Computed values

formula & symmetry & system & functional & volume [Å³ per atom] \\
\hline
tetragonal ordered Zr0.5Ti0.5C & P4/nmm & SL with (m, n) = (2, 2) & DFT (PBEsol) & 11.4 \\
tetragonal Tl3BaInI6 & I4mm & - & r2SCAN+rVV10 & 39.7 \\